First-principles data

Ba2LaNbO6 (space group C2/m), Ba and La on each other's sites, charge: 0 / r²SCAN / energy cost of swapping two nearby atoms 1.41 eV
ZrMo2O8 (space group P-3m1), Mo and Zr on each other's sites, charge: 0 / r²SCAN+rVV10 / energy cost of swapping two nearby atoms 3.42 eV
SrSn2As2 (strontium tin arsenide) (space group #166), Sn_Sr–Sr_Sn double antisite, charge: 0 / r²SCAN+rVV10 / energy cost of swapping two nearby atoms 1.17 eV
C9H17NO6 (space group P21), N and O on each other's sites, charge: 0 / r²SCAN+rVV10 / energy cost of swapping two nearby atoms 1.27 eV
ordered Mg0.5Cd0.5S (space group #160), Cd_Mg–Mg_Cd double antisite, charge: 0 / r²SCAN / energy cost of swapping two nearby atoms -0.05 eV
GeO4Sr2 (space group #14), Ge_Sr–Sr_Ge double antisite, charge: 0 / r²SCAN / energy cost of swapping two nearby atoms 6.25 eV
monoclinic CaGa2O4, Ca_Ga–Ga_Ca double antisite, charge: 0 / r²SCAN (remark: ends as another defect, in which an exchanged atom lies far from the site that it was given) / energy cost of swapping two nearby atoms 2.81 eV
Sr2SnO4 (strontium tin oxide) (space group #64), Sn_Sr–Sr_Sn double antisite, charge: 0 / r²SCAN / energy cost of swapping two nearby atoms 4.04 eV
BiNiO3 (space group P-1), Bi and Ni on each other's sites, charge: 0 / r²SCAN+U / energy cost of swapping two nearby atoms 1.90 eV
ordered Zr0.75Ti0.25N (space group #221), Ti_Zr–Zr_Ti double antisite, charge: 0 / r²SCAN / energy cost of swapping two nearby atoms -0.20 eV
Rh3Si4 (rhodium silicide) (space group #62), Rh_Si–Si_Rh double antisite, charge: 0 / r²SCAN / energy cost of swapping two nearby atoms 1.37 eV
SrCaSn2O6 (strontium calcium tin oxide) (space group #31), Ca_Sr–Sr_Ca double antisite, charge: 0 / r²SCAN / energy cost of swapping two nearby atoms 0.06 eV
fluorite-type In2Pt, In_Pt–Pt_In double antisite, charge: 0 / r²SCAN / energy cost of swapping two nearby atoms 2.59 eV
YFe2Ge2 (yttrium iron germanide) (space group #139), Fe_Ge–Ge_Fe double antisite, charge: 0 / r²SCAN / energy cost of swapping two nearby atoms 2.30 eV
CaMg2N2 (calcium magnesium nitride) (space group #164), Ca_Mg–Mg_Ca double antisite, charge: 0 / r²SCAN / energy cost of swapping two nearby atoms 2.06 eV